Simulation summary

Crystal; Symmetry; Method; Result
CaPuO4; R-3m; GGA-PBEsol; "unit cell volume (hexagonal axes) 220.6 Å³; number of formula units Z 3; volume per atom 12.26 Å³"
CsSb4F13; I-4; r2SCAN meta-GGA; "unit cell volume (Z = 2) 627.5 Å³; volume per atom 17.43 Å³"
NbRu5Al4; P4/mmm, No. 123; TPSS; "unit cell volume 139.7 Å³; number of formula units Z 1; volume per atom 13.97 Å³"
ordered Ba0.5Sr0.5ZrO3; R3m, No. 160; MACE-MPA-0 (machine-learned potential); "unit cell volume (hexagonal axes) 454.1 Å³; number of atoms in the cell 30; volume per atom 15.14 Å³"